Ta4WMo (P4/mmm, #123) was studied in r2SCAN, where its states at the Fermi level equals 0.90 per eV per atom.
Within HSE06, WSn4C5 (P3m1, #156) (remark: doubtful: it includes the strain energy of another functional's geometry) is found to have a formation energy of 0.88 eV/atom.
substitutional Sb on the As or P site at the In0.5Al0.5As/InP(001) heterointerface (0.72×10¹⁴ per cm²) was studied in r2SCAN, where its segregation energy (from the interior of InP) equals -0.02 eV, its segregation energy (from the interior of In0.5Al0.5As) equals -0.09 eV and its shift of the band offsets (In0.5Al0.5As less InP) equals 0.00 eV.
AgZnIn3 (P21/m, #11) was studied in r2SCAN, where its field gradient Vzz (Ag) equals -3.96 ×10²¹ V/m², its field gradient's asymmetry (Ag) equals 0.36, its field gradient Vzz (Zn) equals -3.42 ×10²¹ V/m², its field gradient's asymmetry (Zn) equals 0.22, its quadrupole coupling size (Zn) equals 10.1 MHz and its highest NQR line (Zn) equals 3.00 MHz.
Within r2SCAN, Ni2Rh2Ir (R-3m, #166) is found to have a magnetic moment of 0.00 μB/atom.
Within r2SCAN+D3(BJ), In substituting for Cd in Cd2SnBr6 (C2/m) (1 in 8) is found to have a substitution energy of 0.98 eV.
Within r2SCAN, Fe substituting for Ga in ScGa2AlN4 (Cmmm) (1 in 8) is found to have a net spin moment of the cell of 5 μB and a largest spin moment on one atom of 3.865 μB.
Within r2SCAN+rVV10, Nb2Br8Cl (P-1) is found to have a nearest neighbours (Nb–Br) of 2.43 Å and a nearest neighbours (Nb–Cl) of 2.47 Å.
Pb5Ge4Si3 (P3m1) (on the lattice of Sn5Ge4Si3) was studied in sX-LDA, where its calculated band gap equals 0.00 eV.
VWMo (Amm2, #38) was studied in r2SCAN, where its colour CIELAB (L*) equals 80, its colour CIELAB (a*) equals 0.00, its colour CIELAB (b*) equals 1 and its colour CIELAB (C*) equals 1.
Within r2SCAN, the (0001) face of DyPtAs (P63/mmc, #194) is found to have a work function of 2.26 eV.
Within r2SCAN+rVV10, Sc4Bi3Se (Cmmm, #65) is found to have a volume of 25.1 Å³/atom.